At the HSE level, Sc3CuPt [P2/c] (2 + 2 superlattice) shows a ΔHf of -0.66 eV/atom. At the r²SCAN level, rhombohedral Ge2 Pt1 Sr1 [R-3m, #166] shows a ΔHf of -0.75 eV/atom. At the r²SCAN level, tetragonal Ir1 Mg1 Sc2 [P4/mmm, #123] shows a ΔHf of -0.63 eV/atom. At the r²SCAN level, Ti2TaNi2Al5 [P4/mbm] shows a ΔHf of -0.46 eV/atom. According to vdW-DF-cx, tetragonal In2 Ir1 [I4/mcm, #140] has a ΔHf of -0.14 eV/atom. At the PBEsol+D3 level, triclinic Ga1 O1 P1 S3 [P1, #1] (remark: doubtful: it includes the strain energy of another functional's geometry) shows a ΔHf of -0.87 eV/atom. At the GGA-PBEsol level, tetragonal C4 Cd1 Co1 N4 Se4 [I-4, #82] shows a ΔHf of 0.31 eV/atom. According to HSE, orthorhombic Cd3 Hg1 S1 Se3 [Amm2, #38] has a ΔHf of -0.62 eV/atom. According to r²SCAN, orthorhombic Li2 Sn5 Sr3 [Cmcm, #63] has a ΔHf of -0.62 eV/atom. At the r2SCAN+D3(BJ) level, monoclinic At6 C3 In4 Lu2 [C2/m, #12] shows a ΔHf of -0.23 eV/atom. At the r²SCAN level, tetragonal H4 Na2 Pt1 [I4/mmm, #139] shows a ΔHf of -0.45 eV/atom. According to HSE, orthorhombic Nb1 Rh2 Zr2 [Immm, #71] has a ΔHf of -0.62 eV/atom. According to r²SCAN, monoclinic Rh2 Si2 Zr1 [P21/m, #11] has a ΔHf of -1.00 eV/atom. At the LAK level, tetragonal Au1 Si3 Sr1 [I4mm, #107] shows a ΔHf of -0.20 eV/atom. According to r2SCAN+rVV10, Bi4SeS2 [R-3m] has a ΔHf of -0.28 eV/atom. At the r2SCAN+U level, orthorhombic Al1 F5 Fe1 [Immm, #71] shows a ΔHf of -3.29 eV/atom. At the r2SCAN+rVV10 level, Ti10Ge3As3 [P-62m] shows a ΔHf of -0.89 eV/atom. At the r²SCAN level, monoclinic Cu1 Ge1 O6 Te1 [C2/c, #15] shows a ΔHf of -1.18 eV/atom. When ZrAl2 (P63/mmc) is measured, the formation enthalpy is -40.8 kcal/mol (298 K). According to RPBE, C14 zirconium dialuminide has a ΔHf of -0.53 eV/atom. According to HSE, tetragonal Au1 Br2 Rb3 [I4/mmm, #139] has a ΔHf of -1.35 eV/atom. According to r²SCAN, cubic Sc2C (discandium carbide) [Fd-3m, #227] has a ΔHf of -0.57 eV/atom. According to r²SCAN, cubic Au2 Sn1 Y1 [Fm-3m, #225] has a ΔHf of -0.70 eV/atom. At the r²SCAN level, orthorhombic Mg2 Pb1 Sn1 Te4 [Pmm2, #25] shows a ΔHf of -0.66 eV/atom. According to TM, Zn6SnSSe6 [R3m] (remark: doubtful: it includes the strain energy of another functional's geometry) has a ΔHf of -0.37 eV/atom.